DFT results

r2SCAN gives ZrHfPd2 (Cmmm) a cell volume V of 147.4 Å³ and a number of formula units Z of 2.